DFT-PBEsol run on rhombohedral SrHfP₂ (R3m) finished: C13 = 52.60 GPa, C33 = 168.9 GPa, C44 = 53.22 GPa, Poisson's ratio (Voigt–Reuss–Hill average) = 0.261, polycrystalline P-wave velocity = 4.820 km/s, transverse sound velocity v_t of the polycrystalline aggregate = 2.739 km/s